First-principles data

1. rhombohedral tin hypothiodiphosphate (Sn2P2S6) (R-3): r2SCAN with spin–orbit coupling undoped electrical conductivity over relaxation time at 900 K 0.00079 ×10¹⁸ per Ω m s
2. Fe5Co2Pd (I-4m2), +0.5% biaxial strain in the (001) plane: PBEsol+DMFT largest paramagnetic-state d-shell local moment at long times 2.326 Bohr magnetons, highest instantaneous on-site magnetic moment of the d electrons 2.634 Bohr magnetons
3. Ti3RhIr2Ga3 (P-62m): r2SCAN meta-GGA average volume per atom 15 Å³ per atom
4. monoclinic Y4Co2InGe4 (C2/m): r2SCAN meta-GGA 5p orbital population per In atom (occupied states) 2.1, centroid of the occupied In 5p PDOS (EF = 0) -2.78 eV, 4s orbital population per Ge atom (occupied states) 1.3, centroid of the occupied Ge 4s PDOS (EF = 0) -8.98 eV, 4p orbital population per Ge atom (occupied states) 3.1, centroid of the occupied Ge 4p PDOS (EF = 0) -2.93 eV
5. cubic Pd3Sn (111) deposited on tetragonal Mo5Si3 (101): r2SCAN+rVV10 interface separation energy 3.34 J/m^2, minimum interfacial distance 2.42 Å, work function difference (Pd3Sn minus Mo5Si3) 0.30 eV
6. tetragonal MgCoGe (P4/nmm), under biaxial strain of +0.75% in the (001) plane: rev-vdW-DF2 average volume per atom 16 Å³ per atom
7. triclinic C4H8Li2O8 (P-1), O monovacancy, site multiplicity 2, Wyckoff letter i, coordinates 0.47, 0.02, 0.72: HSE06 hybrid DFT transition level ε(+/2+) measured from the VBM 0.36 eV, transition level ε(+/2+) measured down from the CBM 6.09 eV, transition level ε(0/+) measured from the VBM 0.76 eV, transition level ε(0/+) measured down from the CBM 5.69 eV
8. bilayer with CdCl2 on top of ZrNBr: r2SCAN+rVV10 binding energy Eb 11.0 meV/Å², interfacial distance 3.41 Å, interface dipole energy -0.0138 eV